{"formula": "MoO", "sg": "P42/mmc", "xc": "harmonic phonons (r²SCAN+U, with PBE+U's Born charges)", "ratio of upper to lower edge of the lowest phonon band gap (r2SCAN+U, 1 if no gap)": 1.4, "r2SCAN+U ZPE [meV/atom]": 56.5, "vibrational entropy at 298 K (r2SCAN+U) [J/(mol K)]": 48.6, "harmonic lattice specific heat at T = 298 K at the r²SCAN+U level [J/(mol K)]": 40.4}
{"formula": "chalcopyrite CuInS2", "xc": "PET-OMAD-S (machine-learned potential)", "lowest zone-center optical phonon frequency (negative if imaginary) [1/cm]": 65.13, "linear CTE α_avg (300 K) [ppm/°C]": 5.513, "mean Gruneisen parameter ⟨γ⟩ (300 K)": 0.653, "Cp at room temperature [J/(mol K)]": 92.04, "absolute entropy at 298.15 K [J/(mol K)]": 136.60}
{"formula": "HgF2", "sg": "Fm-3m", "xc": "GGA-PBEsol", "linear CTE α_avg (300 K) [ppm/°C]": 21.57, "mean Gruneisen parameter ⟨γ⟩ (300 K)": 2.470, "Cp at room temperature [J/(mol K)]": 72.45, "absolute entropy at 298.15 K [J/(mol K)]": 100.23}
{"formula": "HfPdAu2", "sg": "Pmn21", "case": "element: Au", "xc": "PBEsol, harmonic, at constant volume", "PBEsol harmonic phonon heat capacity CV at 298 K [J/(mol K)]": 97.2}
{"formula": "KBr2Cl", "sg": "C2/m", "xc": "r²SCAN+rVV10, harmonic", "r2SCAN ratio of the top to the bottom of the first phonon gap (1 if gapless)": 1.1, "r2SCAN-calculated energy of zero-point motion [meV/atom]": 19.7, "r²SCAN-calculated S_vib at 298 K [J/(mol K)]": 187.2}
{"formula": "HfSiSe", "sg": "P4/nmm", "xc": "GGA-PBEsol", "lowest zone-center optical phonon frequency (negative if imaginary) [1/cm]": 97.13, "linear CTE α_avg (300 K) [ppm/°C]": 8.965, "mean Gruneisen parameter ⟨γ⟩ (300 K)": 1.558, "Cp at room temperature [J/(mol K)]": 69.03, "absolute entropy at 298.15 K [J/(mol K)]": 85.50}
{"formula": "Ca2Mg2Hg", "sg": "I4/mmm", "xc": "PBEsol, harmonic, at constant volume", "PBEsol harmonic phonon heat capacity CV at 298 K [J/(mol K)]": 120.0}
{"formula": "full-Heusler HfMnRh2", "xc": "r²SCAN, harmonic", "r2SCAN ratio of the top to the bottom of the first phonon gap (1 if gapless)": 1.13, "r2SCAN-calculated energy of zero-point motion [meV/atom]": 29.5, "r²SCAN-calculated S_vib at 298 K [J/(mol K)]": 133.6}
{"formula": "YCo2Si2", "sg": "I4/mmm", "xc": "PET-OMAD-S (machine-learned potential)", "lowest zone-center optical phonon frequency (negative if imaginary) [1/cm]": 174.6, "linear CTE α_avg (300 K) [ppm/°C]": 8.215, "mean Gruneisen parameter ⟨γ⟩ (300 K)": 1.449, "Cp at room temperature [J/(mol K)]": 109.00, "absolute entropy at 298.15 K [J/(mol K)]": 116.55}
{"formula": "W", "sg": "Im-3m", "xc": "GGA-PBEsol", "linear CTE α_avg (300 K) [ppm/°C]": 4.407, "mean Gruneisen parameter ⟨γ⟩ (300 K)": 1.700, "Cp at room temperature [J/(mol K)]": 24.19, "absolute entropy at 298.15 K [J/(mol K)]": 33.01, "observed": "linear thermal expansion coefficient = 4.45 10⁻⁶/K (298 K), Grüneisen parameter = 1.62 (bcc, 298 K, from expansion, compressibility and heat capacity), heat capacity = 24.6 J/(mol K) (at STP), standard entropy = 33.5 J/(mol K) (bcc, 298 K)"}
{"formula": "B2 ThTe", "xc": "r²SCAN+rVV10, harmonic, at constant volume", "constant-volume heat capacity at 298 K (r2SCAN, harmonic approximation) [J/(mol K)]": 48.8}
{"formula": "rock-salt ScAs", "sg": "Fm-3m", "xc": "DFT-LDA", "linear CTE α_avg (300 K) [ppm/°C]": 10.21, "mean Gruneisen parameter ⟨γ⟩ (300 K)": 1.527, "Cp at room temperature [J/(mol K)]": 47.00, "absolute entropy at 298.15 K [J/(mol K)]": 57.04}